Computed values

Compound  Space group  Case  Theory  Remark  Formation energy with Fermi level in mid gap [eV]
Sm3Au3Bi4  I-43d  Pr on Sm's site, in the growth that favours it most  r²SCAN+rVV10 with HSE06 band edges  -  0.00
monoclinic silver bismuth cadmium oxide (Ag3BiCd2O6)  C2/m, no. 12  H at an interstitial site, assuming phase equilibrium with the bulk decomposition products  r²SCAN with HSE06 band edges  further charges may be stable  0.33
Al2O3  Pna21  Ga on Al's site, site 4a at 0.18 0.35 0.2, in the growth that favours it most  r²SCAN with HSE06 band edges  -  0.14
monoclinic copper niobium oxide (CuNb3O8)  P21/c, no. 14  O vacancy, Wyck. 4e, frac. coords 0.15 0.07 0.45, defect's lowest-energy growth limit  r²SCAN with HSE06 band edges  further charges may be stable  3.55
monoclinic Zn2GeSiN4  P21, no. 4  Sb on the Ge site, assuming phase equilibrium with the bulk decomposition products  r²SCAN with HSE06 band edges  -  2.38
rocksalt BaSe  Fm-3m, no. 225  Se vacancy, at the defect's most favorable μ limit  r²SCAN+rVV10 with HSE06 band edges  further charges may be stable  -0.90
Mg3TeSe2  Cc  interstitial Se, in the growth that favours it most  r²SCAN+rVV10 with HSE06 band edges  -  2.32
monoclinic calcium cadmium tin selenide (CaCdSn2Se4)  P2/m, no. 10  Sn-on-Cd antisite, at the defect's most favorable μ limit  r²SCAN+rVV10 with HSE06 band edges  further charges may be stable  0.23